Simulation summary

orthorhombic-I ZrO2 (Pbca), Al_Zr defect, defect formation energy minimized over growth conditions by r2SCAN with HSE06 band edges → formation energy with Fermi level in mid gap 1.54 eV